Calculated properties

At the r2SCAN with HSE06 band edges level, a N dopant on a S site (N_S) in Sr3B2S6 in C2/c (Wyckoff site 8f, x = 0.07, y = 0.2, z = 0.93) shows an emission width at 300 K (electron capture at charge 0) of 0.65 eV.
At the r2SCAN with HSE06 band edges level, antisite Ga on the Si sublattice (Ga_Si) in paracelsian-type SrGa2Si2O8 (Wyckoff 4e, x = 0.06, y = 0.08, z = 0.74) (remark: further charges may be stable) shows an emission width at 300 K (electron capture at charge 0) of 0.73 eV.
According to r2SCAN with HSE06 band edges, O vacancy in CaCu2O4 in I41/a (remark: further charges may be stable) has an emission width at 300 K (electron capture at charge +2) of 0.26 eV.
According to r2SCAN with HSE06 band edges, an O-site vacancy (V_O) in Nd(SO4)(OH) in P2_1/c (Wyckoff 4e, x = 0.3, y = 0.67, z = 0.44) has an emission width at 300 K (hole capture at charge -1) of 0.68 eV.
At the r2SCAN+rVV10 with HSE06 band edges level, a Zn dopant on a Ga site (Zn_Ga) in GaPoBr in P2_1/c (remark: further charges may be stable) shows an emission width at 300 K (electron capture at charge 0) of 0.51 eV.
At the r2SCAN with HSE06 band edges level, a Ge-site vacancy (V_Ge) in Na2Ga2GeO6 in C2/m (remark: further charges may be stable) shows an emission width at 300 K (electron capture at charge +1) of 0.72 eV.
According to r2SCAN with HSE06 band edges, Eu on Ba's site in BaNbSbO6 in P-31c has an emission width at 300 K (hole capture at charge 0) of 0.42 eV.
At the HSE06 level, an interstitial Co atom (Co_i) in monoclinic ZrO2 in P2_1/c shows an emission width at 300 K (hole capture at charge +1) of 0.74 eV.